DFT results

RhPtW (P4/nmm) (constrained to the WPtCu lattice) was studied in GAM, where its theoretical band gap equals 0.00 eV. LaPt (Cmcm) was studied in HISS, where its theoretical band gap equals 0.00 eV. As measured, it has a band gap of 0 eV (a metal, no gap). Within GGA-PBEsol, AlK₃P₂ (C2/c) is found to have a theoretical band gap of 1.07 eV. Fe₈Ba₆S₁₅ (I4/m) was studied in r²SCAN+rVV10, where its theoretical band gap equals 0.36 eV. Fe₄Sr₄O₁₁ (Pnnm) was studied in HSE, where its theoretical band gap equals 0.67 eV. Li₂ZrF₆ (dilithium hexafluorozirconate) (P-31m) was studied in HSE, where its theoretical band gap equals 9.15 eV. Within HSE, C₁₃H₁₆O₄S₂ (P2₁) is found to have a theoretical band gap of 5.36 eV. Within HSE06+D3, Ge3As2Te6 (R-3m) is found to have a theoretical band gap of 0.13 eV. Within HSE, AlV₅ (Cmmm) is found to have a theoretical band gap of 0.00 eV. La₃O₇As (C2/m) was studied in HSE, where its theoretical band gap equals 5.34 eV. Within HSE, Ag₄Sr₂SbAs₃ (P-4m2) is found to have a theoretical band gap of 0.00 eV. RbFeUS3 (Cmcm) was studied in HSE, where its theoretical band gap equals 0.00 eV. NbRh₂NaO₆ (C2/m) was studied in r²SCAN, where its theoretical band gap equals 1.76 eV. Within HSE, LaCuAs (P-6m2) is found to have a theoretical band gap of 0.00 eV. C₁₃H₁₀BrNO (P2₁) was studied in HSE, where its theoretical band gap equals 3.06 eV. Within GGA-PBEsol, CdPbSTe (R3m) is found to have a theoretical band gap of 0.17 eV. Within HSE, AlMg₂SbN₄ (Pmn2₁) (-1.5% [001] uniaxial strain) is found to have a theoretical band gap of 3.12 eV. Zn₂BeHg₂MgS₆ (Cm) was studied in HSE, where its theoretical band gap equals 2.25 eV. ZnCdHg₂S₄ (I-42m) was studied in GW (G0W0@r²SCAN), where its theoretical band gap equals 1.42 eV. Within HSE, Au₅Ag₃S₄ (R-3m) is found to have a theoretical band gap of 1.50 eV. Within HSE, InZnTlF₆ (Imma) is found to have a theoretical band gap of 5.89 eV. UCe₂S₅ (Pnma) was studied in HSE, where its theoretical band gap equals 1.49 eV. Ta₂Hf₂Y₃LaN₁₀ (Pm) was studied in TASK, where its theoretical band gap equals 1.33 eV. Within HSEsol, InBi (indium monobismuthide) (P4/nmm) ([100]–[001] shear strain: +1.5%) is found to have a theoretical band gap of 0.00 eV.